Calculated properties

At the r2SCAN + spin-orbit coupling level, hole carriers in Al4C4Hf (P-3m1, No. 164) (remark: The undoped crystal's own electrons and holes change the coefficient by 10 μV/K or more up to 10²¹ per cm³ at 300 K, up to 10²¹ at 600 K and up to 10²¹ at 900 K, and the second set's often at heavier doping and lower temperature too. Those values, of which some even have their sign reversed, hang on the overlap, and on giving electrons and holes the same relaxation time. r2SCAN can close a real gap) shows a S (900 K, doping 1e+20 cm⁻³) of 0 μV/K and a S (900 K, doping 1e+21 cm⁻³) of 11 μV/K.
According to r²SCAN, Ga12Mg17 (I-43m, No. 217) has an imaginary part of the interband dielectric function at 0.5 eV of 201, an imaginary part of the interband dielectric function at 0.75 eV of 135, an imaginary part of the interband dielectric function at 1 eV of 95, an imaginary part of the interband dielectric function at 1.25 eV of 64, an imaginary part of the interband dielectric function at 1.5 eV of 55 and an imaginary part of the interband dielectric function at 2 eV of 29.